Task: estimate the r2SCAN+U result for Ni₂MgO₄ (I4₁/a).
Answer: percent change of axes for 1 percent of volume (a) 0.37 and percent change of axes for 1 percent of volume (c) 0.25

Q: What does PET-OMAD-S (machine-learned potential) give for SnIn₄Se₈ (R3m) (-1.5% [1-100] uniaxial strain)?
A: The volume is 27 Å³ per atom.

Task: estimate the r2SCAN result for Sn₂Pd₉Hf (P4/mmm).
Answer: reflectance (450 nm) 60 %, reflectance (550 nm) 62 %, reflectance (633 nm) 60 % and reflectance (650 nm) 61 %

Task: estimate the SevenNet-0 (machine-learned potential) result for Hf2GeSiO8 (I-4) (+1.5% biaxial strain in the (001) plane).
Answer: volume 10 Å³ per atom

Task: estimate the optB88-vdW result for Ga₄TeS₃ (P3m1) (-2.25% equibiaxial strain in (0001)).
Answer: volume 24 Å³ per atom

Task: estimate the r2SCAN with HSE06 band edges result for a substitutional Co impurity at the La site in A-La₂O₃.
Answer: unpaired electrons (charge -2) 2, unpaired electrons (charge -3) 1 and unpaired electrons (charge -4) 0.00

Q: What does r2SCAN+rVV10 give for YDy₂Cs₃S₆ (C2/m)?
A: The nearest neighbours (Dy–S) is 2.76 Å, the nearest neighbours (Y–S) is 2.77 Å and the nearest neighbours (Cs–S) is 3.45 Å.

Task: estimate the r2SCAN result for RhZnCa₂O₆ (P2₁/c).
Answer: largest spin moment within a sphere 1.22 μB and best other order less best altermagnet -2.9 meV per magnetic atom

Task: estimate the r2SCAN shifted to the HSE06 gap result for Cd5(PO4)3Cl (P63/m).
Answer: onset of direct absorption at 1 per μm 5.18 eV, calculated onset above band gap 1.22 eV, onset of direct absorption at 10 per μm 6.16 eV, direct absorption at 589 nm 0.00 per μm and efficiency of an ideal solar cell 0.5 μm thick by direct absorption 0.0 %

Q: What does r2SCAN+rVV10 give for monoclinic ZrSe₃(001)/monoclinic Lu₂WO₆(001)?
A: The work of separation is 0.489 J/m², the shortest distance across is 3.12 Å and the interface dipole is -0.662 eV.

Task: estimate the HSE06+D3(BJ) result for Ca2TeCl2 (P-3m1).
Answer: mean electron mass 0.47 electron masses

Q: What does r2SCAN+rVV10 give for VSe4Br (C2/c)?
A: The electron mass within layers is 1.5 m_e, the electron density of states mass is 4.9 m_e, the effective density of conduction states at 300 K is 2.7e+20 per cm³, the distance to the next conduction band is 1.07 eV, the hole mass is 1.3 m_e and the hole mass within layers is 0.99 m_e.

Q: What does PBE give for alpha-FeP₄ (P2₁/c)?
A: The lattice constant a is 4.623 Å, the lattice constant b is 13.698 Å and the cell angle β is 101.49 degrees.

Q: What does PBEsol give for Rb₂SiSe₃ (P-1)?
A: The hole mass (harmonic mean over directions) is 1.596 m_e, the shear modulus (Hill average) is 5.27 GPa, the Young's modulus (Hill average) is 14.08 GPa, the highest zone-centre vibration of the computed cell is 461.0 cm⁻¹, the Poisson's ratio (Hill average) is 0.337 and the longitudinal speed of sound in a polycrystal is 2.420 km/s.

Q: What does r2SCAN give for RuSi₆₄ (P-43m)?
A: The field gradient Vzz (Ru) is 0.09 ×10²¹ V/m², the field gradient's asymmetry (Ru) is 0.00, the quadrupole coupling size (Ru) is 0.996 MHz and the highest NQR line (Ru) is 0.299 MHz.

Task: estimate the r2SCAN+rVV10 result for C₆H₆N₂O₂S (P2₁/c).
Answer: nearest neighbours (H–O) 1.03 Å, nearest neighbours (C–H) 1.08 Å, nearest neighbours (C–O) 1.22 Å, nearest neighbours (C–N) 1.33 Å and nearest neighbours (C–S) 1.75 Å